When Ag4Zn2TiGeSe8 in C2 is calculated with SevenNet-0 (machine-learned potential), the conventional cell volume (32 atoms) is 833.6 Å³.

When TlH5P2O8 in C2/c is calculated with r²SCAN+rVV10, the conventional cell volume is 711.0 Å³ and the number of atoms in the cell is 64.

When In2Te in Cmcm is calculated with HSE06, the conventional cell volume is 373.3 Å³ and the number of formula units Z is 4.

When CrTiO3 in P-1, triclinic is calculated with r²SCAN+U, the conventional cell volume is 102.5 Å³, the number of formula units Z is 2 and the volume per atom is 10.25 Å³.

We ran PBE+U on MnCrAsO6 in P42nm and found that its conventional cell volume is 176.0 Å³ and its number of formula units Z is 2.

We ran r2SCAN on MgBeZn4Te6 in P3m1, trigonal and found that its conventional cell volume (Z = 1) is 340.9 Å³ and its volume per atom is 28.41 Å³.

We ran PET-OMat-S (machine-learned potential) on Cd7S4Se3 in R3m, rhombohedral and found that its conventional cell volume (hexagonal axes, 42 atoms) is 1164 Å³.

We ran r2SCAN on warwickite MgScO(BO3) and found that its conventional cell volume (28 atoms) is 285.9 Å³.

When Al4TeSe5 in C2, monoclinic is calculated with r2SCAN, the conventional cell volume is 431.4 Å³ and the number of formula units Z is 2.

When BaPdCuGa in R3m, rhombohedral is calculated with r²SCAN+SOC, the conventional cell volume (hexagonal axes) is 280.0 Å³ and the number of atoms in the cell is 12.

We ran LAK on K2O2 (potassium peroxide) in Cmce, orthorhombic and found that its conventional cell volume is 300.2 Å³, its number of atoms in the cell is 16 and its volume per atom is 18.76 Å³.

When Zn2NiO3 in P-3m1, trigonal is calculated with HSEsol, the conventional cell volume is 55.50 Å³ and the number of atoms in the cell is 6.

When OsZn2H6 in P21/c is calculated with r2SCAN, the conventional cell volume (Z = 2) is 156.2 Å³.

When NaNb2O4 in Pbcm, orthorhombic is calculated with r2SCAN, the conventional cell volume is 360.9 Å³ and the number of atoms in the cell is 28.

When β-gallium telluride is calculated with LDA, the conventional cell volume is 234.2 Å³ and the number of formula units Z is 4.

We ran r²SCAN+rVV10 on VSnPtS6 in P3m1 and found that its conventional cell volume (9 atoms) is 179.1 Å³.

When In4NSb3 in I222, orthorhombic is calculated with PET-OMat-S (machine-learned potential), the conventional cell volume is 400.4 Å³ and the number of formula units Z is 2.

We ran PET-OMat-S (machine-learned potential) on CaCd3ZnTe5 in R3m and found that its conventional cell volume (hexagonal axes, Z = 3) is 1095 Å³ and its volume per atom is 36.49 Å³.

When LiLa2Pt3 in R-3m, rhombohedral is calculated with PBE, the conventional cell volume (hexagonal axes, Z = 3) is 356.9 Å³.

When CrIr3 in P2/m is calculated with r²SCAN+rVV10 (remark: not the ground state), the conventional cell volume is 55.07 Å³, the number of atoms in the cell is 4 and the volume per atom is 13.77 Å³.

When TiB3N4 in Pm is calculated with r²SCAN-L, the conventional cell volume is 62.46 Å³ and the number of formula units Z is 1.

When HfSnO4 in P-421m, tetragonal is calculated with PET-OMAD-S (machine-learned potential), the conventional cell volume (Z = 2) is 147.6 Å³.

When GdMgTl in P-62m, hexagonal is calculated with r2SCAN, the conventional cell volume (9 atoms) is 232.9 Å³.

We ran r2SCAN on KCd2AlTe4 in Pmn21, orthorhombic and found that its conventional cell volume is 591.8 Å³ and its number of atoms in the cell is 16.

We ran WC on BaLa2Cd in P4mm, tetragonal and found that its conventional cell volume is 141.0 Å³, its number of formula units Z is 1 and its volume per atom is 35.25 Å³.

When Ti2SnN in R-3m, rhombohedral is calculated with r2SCAN, the conventional cell volume (hexagonal axes, Z = 3) is 176.2 Å³ and the volume per atom is 14.68 Å³.

When Ca2RuO3Cl in Pmc21, orthorhombic is calculated with r²SCAN+rVV10, the conventional cell volume is 196.7 Å³ and the number of atoms in the cell is 14.

We ran EAM (force field) on AgCuAl6 in P4/mmm and found that its conventional cell volume is 129.0 Å³ and its number of formula units Z is 1.

When ScCrO4 in I41/amd, tetragonal is calculated with r²SCAN+U, the conventional cell volume is 278.2 Å³ and the number of atoms in the cell is 24.

When Pb2Se3 in C2/m, monoclinic is calculated with rev-vdW-DF2, the conventional cell volume (Z = 2) is 300.3 Å³ and the volume per atom is 30.03 Å³.

We ran r2SCAN on Bi2UO6 (bismuth uranate) in C2/m, monoclinic and found that its conventional cell volume (18 atoms) is 265.0 Å³.

When ScGe2Sb3Te8 in Cm, monoclinic is calculated with rVV10, the conventional cell volume (Z = 2) is 889.5 Å³ and the volume per atom is 31.77 Å³.